## Ca2InSn (P4/mmm)
r2SCAN results
electrons per atom (filled shells, Sn 5p): 3.6
band centre from the Fermi level (filled shells, Sn 5p): -1.82 eV

## Li3Ta12O31 (lithium tantalum oxide) (Pm)
r2SCAN results
electrons per atom (filled shells, Ta 5d): 2.3
band centre from the Fermi level (filled shells, Ta 5d): -5.26 eV
electrons per atom (filled shells, O 2p): 4.9
band centre from the Fermi level (filled shells, O 2p): -4.00 eV

## MgAgAu14 intermetallic (P4/mmm)
r2SCAN results
electrons per atom (filled shells, Ag 4d): 9.9
band centre from the Fermi level (filled shells, Ag 4d): -4.59 eV
electrons per atom (filled shells, Au 5d): 9.8
band centre from the Fermi level (filled shells, Au 5d): -4.41 eV

## Sr5Ni2Zn5 intermetallic (C2/m)
r2SCAN results
electrons per atom (filled shells, Ni 3d): 9.2
band centre from the Fermi level (filled shells, Ni 3d): -1.50 eV
electrons per atom (filled shells, Zn 3d): 10
band centre from the Fermi level (filled shells, Zn 3d): -7.35 eV

## Pt2Cu3Ga intermetallic (C2/c)
r2SCAN results
electrons per atom (filled shells, Pt 5d): 9.1
band centre from the Fermi level (filled shells, Pt 5d): -3.41 eV
electrons per atom (filled shells, Cu 3d): 9.8
band centre from the Fermi level (filled shells, Cu 3d): -2.77 eV
electrons per atom (filled shells, Ga 4s): 1.2
band centre from the Fermi level (filled shells, Ga 4s): -7.49 eV

## UCu2As2 (uranium copper arsenide) (P-3m1)
r2SCAN results
electrons per atom (filled shells, U 6d): 2.7
electrons per atom (filled shells, U 5f): 3.0
band centre from the Fermi level (filled shells, U 5f): -0.59 eV
electrons per atom (filled shells, Cu 3d): 9.7
band centre from the Fermi level (filled shells, Cu 3d): -2.87 eV
electrons per atom (filled shells, As 4s): 1.5

## TaNbMnB4 (tantalum niobium manganese boride) (Imm2)
r2SCAN results
electrons per atom (filled shells, Ta 5d): 4.0
band centre from the Fermi level (filled shells, Ta 5d): -3.65 eV
electrons per atom (filled shells, Nb 4d): 4.1
band centre from the Fermi level (filled shells, Nb 4d): -4.46 eV
electrons per atom (filled shells, Mn 3d): 5.7
band centre from the Fermi level (filled shells, Mn 3d): -2.82 eV

## C14H13NO6 (P-1)
r2SCAN+rVV10 results
electrons per atom (filled shells, N 2p): 3.0
band centre from the valence band top (filled shells, N 2p): -6.72 eV

## CaPt2Si2 (calcium platinum silicide) (P4/nmm)
r2SCAN results
electrons per atom (filled shells, Pt 5d): 9.0
band centre from the Fermi level (filled shells, Pt 5d): -4.43 eV
electrons per atom (filled shells, Si 3p): 3.0
band centre from the Fermi level (filled shells, Si 3p): -4.11 eV

## LaMgAgSn2 intermetallic (I-4m2)
r2SCAN results
electrons per atom (filled shells, La 5d): 2.2
band centre from the Fermi level (filled shells, La 5d): -2.27 eV
electrons per atom (filled shells, La 4f): 0.2
band centre from the Fermi level (filled shells, La 4f): -1.37 eV
electrons per atom (filled shells, Ag 4d): 9.8
band centre from the Fermi level (filled shells, Ag 4d): -5.40 eV

## Sc4Ni2RhIn intermetallic (R-3m)
r2SCAN results
electrons per atom (filled shells, Sc 3d): 1.9
band centre from the Fermi level (filled shells, Sc 3d): -2.09 eV
electrons per atom (filled shells, Ni 3d): 8.8
band centre from the Fermi level (filled shells, Ni 3d): -1.93 eV
electrons per atom (filled shells, Rh 4d): 8.4
band centre from the Fermi level (filled shells, Rh 4d): -2.95 eV

## α-Bi4Rh
r2SCAN+rVV10 results
electrons per atom (filled shells, Rh 4d): 8.5
band centre from the Fermi level (filled shells, Rh 4d): -2.67 eV
electrons per atom (filled shells, Bi 6s): 1.9
band centre from the Fermi level (filled shells, Bi 6s): -11.06 eV
electrons per atom (filled shells, Bi 6p): 3.0
band centre from the Fermi level (filled shells, Bi 6p): -3.15 eV

## La6ZnSn2 (P-62m)
r2SCAN results
electrons per atom (filled shells, Sn 5s): 1.3
band centre from the Fermi level (filled shells, Sn 5s): -7.07 eV
electrons per atom (filled shells, Sn 5p): 3.0
band centre from the Fermi level (filled shells, Sn 5p): -1.75 eV

## TmFe4B (thulium iron boride) (P6/mmm)
r2SCAN results
electrons per atom (filled shells, Tm 5d): 2.3
band centre from the Fermi level (filled shells, Tm 5d): -2.62 eV
electrons per atom (filled shells, Fe 3d): 6.7
band centre from the Fermi level (filled shells, Fe 3d): -2.57 eV
electrons per atom (filled shells, B 2p): 2.8
band centre from the Fermi level (filled shells, B 2p): -3.94 eV

## Sr2CuH2Se4O12 (P-1)
r2SCAN+U results
electrons per atom (filled shells, Cu 3d): 9.2
band centre from the valence band top (filled shells, Cu 3d): -3.23 eV
electrons per atom (filled shells, H 1s): 0.3
band centre from the valence band top (filled shells, H 1s): -6.61 eV
electrons per atom (filled shells, Se 4p): 2.1
band centre from the valence band top (filled shells, Se 4p): -4.67 eV

## BaRhH3 (barium rhodium hydride) (C2221)
r2SCAN results
electrons per atom (filled shells, Ba 5p): 6.0
band centre from the valence band top (filled shells, Ba 5p): -12.70 eV
electrons per atom (filled shells, Rh 4d): 8.6
band centre from the valence band top (filled shells, Rh 4d): -1.38 eV
electrons per atom (filled shells, H 1s): 1.3
band centre from the valence band top (filled shells, H 1s): -3.97 eV

## Fe2VS4 (P-1)
r2SCAN results
electrons per atom (filled shells, Fe 3d): 6.2
band centre from the Fermi level (filled shells, Fe 3d): -4.07 eV
electrons per atom (filled shells, V 3d): 3.7
band centre from the Fermi level (filled shells, V 3d): -2.09 eV
electrons per atom (filled shells, S 3p): 4.8
band centre from the Fermi level (filled shells, S 3p): -3.84 eV

## Ac2NiO4 (I4/mmm)
r2SCAN+U results
electrons per atom (filled shells, O 2p): 4.8
band centre from the valence band top (filled shells, O 2p): -2.57 eV

## RuRh2Pd2 intermetallic (P-3m1)
r2SCAN results
electrons per atom (filled shells, Ru 4d): 7.1
band centre from the Fermi level (filled shells, Ru 4d): -3.31 eV
electrons per atom (filled shells, Rh 4d): 8.1
band centre from the Fermi level (filled shells, Rh 4d): -3.02 eV
electrons per atom (filled shells, Pd 4d): 9.3
band centre from the Fermi level (filled shells, Pd 4d): -2.75 eV

## La2Cu4Al3Sn (P-4m2)
r2SCAN results
electrons per atom (filled shells, Al 3p): 2.5
band centre from the Fermi level (filled shells, Al 3p): -2.44 eV
electrons per atom (filled shells, Sn 5s): 1.3
band centre from the Fermi level (filled shells, Sn 5s): -7.77 eV
electrons per atom (filled shells, Sn 5p): 3.0
band centre from the Fermi level (filled shells, Sn 5p): -3.17 eV

## CoAuTe2 (cobalt gold telluride) (R-3m)
r2SCAN results
electrons per atom (filled shells, Te 5p): 4.3
band centre from the Fermi level (filled shells, Te 5p): -3.93 eV

## Sr2LaPaBi4 intermetallic (P2/m)
r2SCAN+rVV10 results
electrons per atom (filled shells, Bi 6s): 1.7
band centre from the valence band top (filled shells, Bi 6s): -10.13 eV
electrons per atom (filled shells, Bi 6p): 4.0
band centre from the valence band top (filled shells, Bi 6p): -1.57 eV

## MnPd4Au (Cmmm)
r2SCAN results
electrons per atom (filled shells, Mn 3d): 5.4
band centre from the Fermi level (filled shells, Mn 3d): -3.03 eV
electrons per atom (filled shells, Pd 4d): 9.4
band centre from the Fermi level (filled shells, Pd 4d): -2.41 eV
electrons per atom (filled shells, Au 5d): 9.7
band centre from the Fermi level (filled shells, Au 5d): -4.52 eV

## C10H8Br2Cl2N2Pt (P-1)
r2SCAN+rVV10 results
electrons per atom (filled shells, C 2p): 2.7
band centre from the valence band top (filled shells, C 2p): -5.78 eV
electrons per atom (filled shells, Br 4p): 5.0
band centre from the valence band top (filled shells, Br 4p): -3.08 eV
electrons per atom (filled shells, Cl 3p): 5.5
band centre from the valence band top (filled shells, Cl 3p): -2.35 eV

## ThSi2-type BaGe2 (I41/amd)
r2SCAN results
electrons per atom (filled shells, Ba 5p): 6.0
band centre from the Fermi level (filled shells, Ba 5p): -13.43 eV
electrons per atom (filled shells, Ge 4s): 1.5
band centre from the Fermi level (filled shells, Ge 4s): -8.23 eV
electrons per atom (filled shells, Ge 4p): 3.1
band centre from the Fermi level (filled shells, Ge 4p): -2.54 eV

## Cu3S2 (P-421m)
r2SCAN results
electrons per atom (filled shells, Cu 3d): 9.7
band centre from the Fermi level (filled shells, Cu 3d): -2.68 eV
electrons per atom (filled shells, S 3p): 4.9
band centre from the Fermi level (filled shells, S 3p): -4.43 eV

## Cu2InAlSe4 (I-42m)
r2SCAN results
electrons per atom (filled shells, Cu 3d): 9.8
band centre from the valence band top (filled shells, Cu 3d): -1.71 eV
electrons per atom (filled shells, In 5s): 1.1
band centre from the valence band top (filled shells, In 5s): -6.67 eV
electrons per atom (filled shells, In 5p): 1.5
electrons per atom (filled shells, Al 3p): 1.6

## Sc2InAl2 intermetallic (Cmmm)
r2SCAN results
electrons per atom (filled shells, Al 3p): 2.3
band centre from the Fermi level (filled shells, Al 3p): -2.95 eV

## C17H16OS (P-1)
r2SCAN+rVV10 results
electrons per atom (filled shells, C 2p): 2.9
band centre from the valence band top (filled shells, C 2p): -4.74 eV
electrons per atom (filled shells, H 1s): 0.7
band centre from the valence band top (filled shells, H 1s): -5.52 eV
electrons per atom (filled shells, O 2p): 4.6
band centre from the valence band top (filled shells, O 2p): -3.71 eV

## GaAlP2 (gallium aluminum phosphide) (I-42d)
r2SCAN results
electrons per atom (filled shells, Ga 4s): 1.0
band centre from the valence band top (filled shells, Ga 4s): -6.98 eV
electrons per atom (filled shells, Ga 4p): 1.9
electrons per atom (filled shells, Al 3p): 1.7
electrons per atom (filled shells, P 3p): 3.9
band centre from the valence band top (filled shells, P 3p): -2.72 eV

## Y3IrPt2Zn3 intermetallic (P-62m)
r2SCAN results
electrons per atom (filled shells, Zn 3d): 10
band centre from the Fermi level (filled shells, Zn 3d): -7.30 eV

## BaPt5Ga2 (Immm)
r2SCAN results
electrons per atom (filled shells, Ga 4p): 2.2
band centre from the Fermi level (filled shells, Ga 4p): -4.29 eV